First-principles data

compound & symmetry & case & theory & remark & result \\
\hline
CsRb₂SbF₆ & #146 & - & DFT-r2SCAN & - & lowest zone-centre optic mode frequency (negative when imaginary) 60.47 1/cm \\
HfPdFeGa & #216 & - & optB88-vdW & not the ground state & magnetization M 0.24 μB per atom \\
LaZr9O20 & P1 & - & DFT-HSE06 & - & calculated band gap Eg 2.27 eV \\
Rb₂PtClF₃ & #38 & - & DFT-r2SCAN & - & distance between the nearest platinum and fluorine atoms 1.99 Å; distance between the nearest platinum and chlorine atoms 2.27 Å; distance between the nearest rubidium and fluorine atoms 2.85 Å \\
SrCu₂Al₂ & #139 & - & DFT-r2SCAN & - & calculated density 4.67 g/cc; energy of cohesion 3.60 eV atom⁻¹; density of states at the Fermi energy 0.492 per eV per atom \\
Y₃AuIn₃Ge₂ & #189 & - & DFT-r2SCAN & metallic, and in good metals electrons carry most of the heat & K/G 2.91; speed of longitudinal sound waves 3.86 km/s; shear sound velocity 1.87 km/s; average elastic wave velocity vm 2.10 km/s; Debye characteristic temperature 221 K; κL,min 0.53 W/(m·K) \\
K4MnNp3O12 & Im-3m & - & r²SCAN+U & - & magnitude of ms(Mn) with SOC 4.29 μ_B; magnitude of ms(Np) with SOC 1.00 μ_B \\
Ca₃Se₂S & #164 & - & r²SCAN+rVV10 & - & isochoric specific heat capacity (298 K) 0.454 J/(g K) \\
Ba₂AsTe₄ & #11 & - & r²SCAN+rVV10 & - & C11 44.6 GPa; C12 20.6 GPa; C13 20.3 GPa; C22 49.7 GPa; C23 14.5 GPa; C33 49.9 GPa \\
HfTa₃Ga₂(133) slab & #42 & - & DFT-r2SCAN & - & E_surf 2.79 J m⁻² \\
Zr4Zn2O & C2/m & - & DFT-r2SCAN & - & V/N 17.5 Å³/atom \\
TiNiAu & #107 & - & r²SCAN+rVV10 & - & adhesion energy per unit area on Zn(0001) calculated with r2SCAN+rVV10 2.74 J m⁻² \\
M-type GdTaO₄ & #15 & lutetium dopant on a tantalum site, 1 in 4 & DFT-HSE06 & - & substitution energy 4.44 eV \\
InGeTe₃ & #162 & holes & r²SCAN with spin–orbit coupling & The undoped crystal's own electrons and holes change the coefficient by 10 μV/K or more up to 10¹⁸ per cm³ at 600 K and up to 10¹⁹ at 900 K, and the second set's often at heavier doping and lower temperature too. Those values, of which some even have their sign reversed, hang on the gap, and on giving electrons and holes the same relaxation time. r2SCAN usually makes a gap too narrow. HSE06 gives these bands a gap of 0.78 eV & thermoelectric power at 900 K and a carrier density of 1e+18 cm⁻³ -42 uV/K; thermoelectric power at 900 K and a carrier density of 1e+19 cm⁻³ 316 uV/K; thermoelectric power at 900 K and a carrier density of 1e+20 cm⁻³ 283 uV/K; thermoelectric power at 900 K and a carrier density of 1e+21 cm⁻³ 139 uV/K \\
GaCrF₅ & #71 & - & r²SCAN+U & has imaginary modes; without LO-TO splitting & highest-frequency Γ mode without LO–TO splitting 616 1/cm \\
Cr₂GaC & #194 & dilute Rh solute & DFT-r2SCAN & it replaces Ga & solution energy E_sol at solute saturation 0.91 eV; ΔV 1.0 Å³ per solute atom; impurity magnetic moment 0.5 μ_B \\
La2MgGeO6 & R-3 & Ni on Mg's site & r²SCAN with HSE06 band edges & further charges may be stable & zero-phonon line (ZPL) for electron capture at q = +2 4.46 eV; relaxation energy for electron capture in charge state +2 0.98 eV; average phonon energy for electron capture in charge state +2 68 meV; S (Huang–Rhys, lower bound) for e⁻ capture at q = +2 14.4; classical electron capture barrier ΔEb (initial charge +2) 3.08 eV; emission peak energy for radiative electron capture in charge state +2 3.48 eV \\
K₅AuAs₂ & #194 & - & r²SCAN with spin–orbit coupling & The undoped crystal's own electrons and holes change the coefficient by 10 μV/K or more up to 10¹⁸ per cm³ at 600 K and up to 10¹⁹ at 900 K, and the second set's often at heavier doping and lower temperature too. Those values, of which some even have their sign reversed, hang on the gap, and on giving electrons and holes the same relaxation time. r2SCAN usually makes a gap too narrow. HSE06 gives these bands a gap of 1.00 eV & undoped Seebeck coefficient α at 600 K (scattering rate ∝ DOS) -570 uV/K; undoped Seebeck coefficient α at 900 K (scattering rate ∝ DOS) -372 uV/K \\
C₁₁H₇N & #4 & - & HSE06+D3 & - & calculated smallest valence-to-conduction band gap at the same k-point 3.596 eV \\
Nb₃V₈W & #156 & - & DFT-r2SCAN & - & reflectance at a wavelength of 450 nm 61 %; reflectance at a wavelength of 550 nm 63 %; reflectance at a wavelength of 633 nm 63 %; reflectance at a wavelength of 650 nm 63 % \\
HfWS₄ & #12 & - & LAK & - & mean density of states in a window of roughly ±0.2 eV centred on EF 0.496 states/eV per atom \\
cubic GdNiSb & - & - & DFT-r2SCAN & may be too low, without LO-TO splitting & highest lattice vibrational frequency 178 1/cm \\
Sr₂Mg₃Zn₄Al & #115 & - & DFT-r2SCAN & - & spectral extent of optical hyperbolicity 0.00 eV; mean imaginary part of the interband dielectric function from 800 to 2500 nm 36 \\
double perovskite Mn₂CrSbO₆ & - & - & r²SCAN+U & - & lattice vibrational free energy at 50 K 66 meV atom⁻¹; lattice vibrational free energy at 100 K 65 meV atom⁻¹; lattice vibrational free energy at 200 K 56 meV atom⁻¹; lattice vibrational free energy at 298 K 41 meV atom⁻¹; lattice vibrational free energy at 600 K -44 meV atom⁻¹; lattice vibrational free energy at 1000 K -212 meV atom⁻¹ \\
La₂AuZn & #51 & - & DFT-r2SCAN & - & V/N 26.7 Å³/atom \\
Ti₃TaFe₈AlSi₃ & #221 & - & DFT-r2SCAN & - & calculated density 7.88 g/cc; energy relative to competing phases 32 meV atom⁻¹; energy of cohesion 5.24 eV atom⁻¹ \\
LaRhPdIn & P-3m1 & - & DFT-r2SCAN & metallic, and in good metals electrons carry most of the heat & K/G 2.85; speed of longitudinal sound waves 3.66 km/s; shear sound velocity 1.79 km/s; average elastic wave velocity vm 2.01 km/s; Debye characteristic temperature 215 K; κL,min 0.52 W/(m·K) \\
MnTaO₄ & #12 & - & r²SCAN+U & - & E_above_hull 23 meV atom⁻¹; calculated density 6.48 g/cc; spin-orbit-corrected formation energy per atom -2.688 eV atom⁻¹ \\
galena (PbS) & #225 & lanthanum dopant on a lead site, in the growth that favours it most & r²SCAN+rVV10 with HSE06 band edges & further charges may be stable & formation energy in the +1 charge state with the Fermi level at the valence band maximum -0.48 eV; formation energy in the 0 charge state with the Fermi level at the valence band maximum 0.32 eV \\
NbRuB & #189 & - & MACE-MPA-0 (machine-learned potential) & - & V/N 12.3 Å³/atom \\
Sr₂Au₃Zn₄Sn & #115 & - & DFT-r2SCAN & - & 5d orbital population per Au atom (occupied states) 9.8; barycentre of the filled part of the Au 5d band referenced to the Fermi energy -4.88 eV; 3d orbital population per Zn atom (occupied states) 10; barycentre of the filled part of the Zn 3d band referenced to the Fermi energy -7.57 eV; 5s orbital population per Sn atom (occupied states) 1.7; barycentre of the filled part of the Sn 5s band referenced to the Fermi energy -7.47 eV \\
monoclinic HfO₂ & #14 & interstitial palladium, in the growth that favours it most & r²SCAN with HSE06 band edges & - & formation energy in the +4 charge state with the Fermi level at the valence band maximum -1.81 eV; formation energy in the +3 charge state with the Fermi level at the valence band maximum -1.98 eV; formation energy in the +2 charge state with the Fermi level at the valence band maximum -1.62 eV; formation energy in the +1 charge state with the Fermi level at the valence band maximum 1.31 eV; formation energy in the 0 charge state with the Fermi level at the valence band maximum 4.35 eV; formation energy in the -1 charge state with the Fermi level at the valence band maximum 9.41 eV \\